Task: estimate the r²SCAN with HSE06 band edges result for Mn3Ca on amorphous SiO2 (remark: a learned potential made the glass; doubtful).
Answer: p-type Schottky barrier height 6.265 eV

Task: estimate the r²SCAN with hybrid band edges result for an a-AlPO4/4H-SiC stack (remark: a learned potential made the glass).
Answer: hole tunneling barrier 2.503 eV

Q: What does r²SCAN+rVV10 with HSE06 band edges give for I41md NbAs(001) on P42/mnm MgF2(100) (remark: this method failed a lab check: a barrier's change between two metals on one substrate)?
A: The p-type Schottky barrier height is 7.37 eV.